First-principles data

SrCa2Ni3Si6 in C2/m / rVV10 (remark: doubtful: it includes the strain energy of another functional's geometry) / energy of mixing from SrNiSi2 and CaNiSi2 in the R-3m structure: 5.668 meV/atom